Compound & Symmetry & Case & Method & Plasma frequency ω$_{p}$ of the free electrons [eV] \\
\hline
Sc$_{3}$Pt$_{2}$In$_{3}$ & P-62m & - & r²SCAN, from the optical spectrum & 4.22 \\
B2 ScZn & - & - & r²SCAN, from the optical spectrum & 4.76 \\
ZrIrGe & Pnma & wavelength: 633, thickness: 10 & r²SCAN, from the optical spectrum & 2.97 \\
Ta$_{8}$CN$_{7}$ & Fm-3m & - & r²SCAN, from the optical spectrum & 7.89 \\
Ti6N & P-31m & - & r²SCAN, from the optical spectrum & 2.24 \\
Pd3Ag5 & Cmmm & - & r²SCAN, from the optical spectrum & 6.67 \\
BaPd$_{2}$Sn & Pmmn & - & r²SCAN, from the optical spectrum & 4.15 \\